With r2SCAN+rVV10, we obtain for TlMg2InCl6 in C2/c a thallium 6s occupation number per atom of 2.0, an occupied Tl 6s band center relative to the valence band maximum of -3.68 eV, a thallium 6p occupation number per atom of 0.8, an indium 5s occupation number per atom of 1.9, an occupied In 5s band center relative to the valence band maximum of -1.86 eV and an indium 5p occupation number per atom of 0.8.
Calculations on La6AgAu5 intermetallic in Immm with r²SCAN yield a lanthanum 5d occupation number per atom of 2.2, a DOS-weighted average of E − E_F over occupied La 5d states of -2.28 eV, a lanthanum 4f occupation number per atom of 0.2, a DOS-weighted average of E − E_F over occupied La 4f states of -1.99 eV, a silver 4d occupation number per atom of 9.7 and a DOS-weighted average of E − E_F over occupied Ag 4d states of -5.05 eV.